Simulation summary

monoclinic As4 S3 Se2 in C2/c, No. 15 ([100] axis strained uniaxially by -3.6%) was studied in PBEsol+D3, where its directionally averaged hole effective mass (harmonic mean) equals 0.354 m₀. tetragonal Cd4 O5 Pb1 in I4/m, No. 87 was studied in r2SCAN meta-GGA, where its energy above the hull (EAH) equals 76 meV atom⁻¹, its atomization energy per atom equals 3.31 eV per atom, its mass density equals 8.78 g/cm³ and its formation enthalpy with spin-orbit coupling equals -1.146 eV per atom.